Computed values

r²SCAN+rVV10 run on CsLaCdTe3 (space group Cmcm) finished: conventional cell volume = 944.2 Å³, number of formula units Z = 4